Calculations on CaTiF6 (space group Fm-3m) (+2% biaxial strain in the (001) plane, other dimensions held) with WC (remark: doubtful: the result may have an error that comes from the set-up or the analysis) yield an electron effective mass m* of 4.52 m_e.